Calculated properties

rock-salt rubidium fluoride was studied in r²SCAN, where its conventional cell volume (8 atoms) equals 179.1 Å³. Fe3Si2O8 (P21/c) was studied in HSE06, where its unit cell volume (Z = 2) equals 285.7 Å³ and its volume per atom equals 10.99 Å³. Within r2SCAN+rVV10, NaYUS4 (sodium yttrium uranium sulfide) (Imma) is found to have a unit cell volume of 753.8 Å³, a number of atoms in the cell of 28 and a volume per atom of 26.92 Å³. Within r²SCAN, rhombohedral iron(III) fluoride is found to have a unit cell volume (hexagonal axes) of 307.7 Å³ and a number of atoms in the cell of 24.